First-principles data

With r2SCAN meta-GGA, we obtain for HfTiMn₂Ir₂Al₂ (P4̄m2, No. 115) an unsigned quadrupole coupling constant (QCC) of Ti of 6.06 MHz, a maximum titanium nuclear quadrupole resonance (NQR) frequency of 1.29 MHz, a manganese electric field gradient (V_zz) of -0.38 ×10²¹ V/m², an unsigned quadrupole coupling constant (QCC) of Mn of 3.01 MHz and a maximum manganese nuclear quadrupole resonance (NQR) frequency of 0.839 MHz.
Calculations on Ti₃BBi (P6₃/mmc, No. 194) with r2SCAN meta-GGA yield an unsigned quadrupole coupling constant (QCC) of B of 0.740 MHz, a maximum boron nuclear quadrupole resonance (NQR) frequency of 0.370 MHz, a bismuth electric field gradient (V_zz) of 6.75 ×10²¹ V/m², an EFG asymmetry (Bi) of 0.00, an unsigned quadrupole coupling constant (QCC) of Bi of 68.9 MHz and a maximum bismuth nuclear quadrupole resonance (NQR) frequency of 11.5 MHz.
With r2SCAN meta-GGA, we obtain for Mn(N₂H₄)(SO₄) (Pccn, No. 56) an unsigned quadrupole coupling constant (QCC) of N of 4.61 MHz, a maximum nitrogen nuclear quadrupole resonance (NQR) frequency of 4.60 MHz, a sulfur electric field gradient (V_zz) of -0.25 ×10²¹ V/m², an EFG asymmetry (S) of 0.79, an unsigned quadrupole coupling constant (QCC) of S of 0.423 MHz and a maximum sulfur nuclear quadrupole resonance (NQR) frequency of 0.232 MHz.
Calculations on CoGa₂Br₆Cl₂ (C2/m, No. 12) with r2SCAN+U+rVV10 yield an unsigned quadrupole coupling constant (QCC) of Ga of 18.2 MHz, a maximum gallium nuclear quadrupole resonance (NQR) frequency of 9.21 MHz, a chlorine electric field gradient (V_zz) of 16.8 ×10²¹ V/m², an EFG asymmetry (Cl) of 0.36, an unsigned quadrupole coupling constant (QCC) of Cl of 33.3 MHz and a maximum chlorine nuclear quadrupole resonance (NQR) frequency of 17.0 MHz.
With r2SCAN meta-GGA, we obtain for Sc₃Co₂Cu intermetallic (P4/mmm, No. 123) an unsigned quadrupole coupling constant (QCC) of Cu of 7.93 MHz and a maximum copper nuclear quadrupole resonance (NQR) frequency of 3.96 MHz.
Calculations on BiScTe3 (R3m) with r2SCAN+rVV10 yield an unsigned quadrupole coupling constant (QCC) of Sc of 1.16 MHz and a maximum scandium nuclear quadrupole resonance (NQR) frequency of 0.248 MHz.
With r2SCAN meta-GGA, we obtain for LaInGa2 (P4/mmm) an unsigned quadrupole coupling constant (QCC) of In of 195 MHz, a maximum indium nuclear quadrupole resonance (NQR) frequency of 32.5 MHz, a gallium electric field gradient (V_zz) of 7.25 ×10²¹ V/m², an EFG asymmetry (Ga) of 0.17, an unsigned quadrupole coupling constant (QCC) of Ga of 30.0 MHz and a maximum gallium nuclear quadrupole resonance (NQR) frequency of 15.1 MHz.
Calculations on C₁₀H₂₂Cl₄Cu₂N₂ (P2₁/c, No. 14) with r2SCAN+rVV10 yield an unsigned quadrupole coupling constant (QCC) of Cu of 59.5 MHz and a maximum copper nuclear quadrupole resonance (NQR) frequency of 29.8 MHz.
Calculations on Sr2CoScAsO3 (P4/nmm) with r2SCAN meta-GGA yield an unsigned quadrupole coupling constant (QCC) of Sc of 32.7 MHz, a maximum scandium nuclear quadrupole resonance (NQR) frequency of 7.01 MHz, an arsenic electric field gradient (V_zz) of 0.41 ×10²¹ V/m², an EFG asymmetry (As) of 0.00, an unsigned quadrupole coupling constant (QCC) of As of 3.07 MHz and a maximum arsenic nuclear quadrupole resonance (NQR) frequency of 1.54 MHz.
With r2SCAN meta-GGA, we obtain for TiVMoCo intermetallic (P4mm, No. 99) an unsigned quadrupole coupling constant (QCC) of V of 1.56 MHz, a maximum vanadium nuclear quadrupole resonance (NQR) frequency of 0.335 MHz, a molybdenum electric field gradient (V_zz) of 5.22 ×10²¹ V/m², an EFG asymmetry (Mo) of 0.00, an unsigned quadrupole coupling constant (QCC) of Mo of 2.78 MHz and a maximum molybdenum nuclear quadrupole resonance (NQR) frequency of 0.833 MHz.
Calculations on SrSc₂Pd₃ intermetallic (P4/mmm, No. 123) with r2SCAN meta-GGA yield an unsigned quadrupole coupling constant (QCC) of Sc of 6.34 MHz and a maximum scandium nuclear quadrupole resonance (NQR) frequency of 1.36 MHz.
With r2SCAN+U, we obtain for Mn2TaO5 (Cmcm) an unsigned quadrupole coupling constant (QCC) of Ta of 645 MHz and a maximum tantalum nuclear quadrupole resonance (NQR) frequency of 131 MHz.